First-principles data

Formula & Symmetry & Theory & ΔE$_{hull}$ [meV per atom] & Cohesive energy per atom [eV per atom] & Crystallographic density D$_{x}$ [g/cm^3] & Formation energy E$_{f}$ calculated with spin–orbit coupling (SOC) [eV per atom] \\
\hline
orthorhombic ZrSn$_{2}$Se$_{4}$ & Pbam & r²SCAN+rVV10 & 38 & 4.30 & 5.37 & -0.904 \\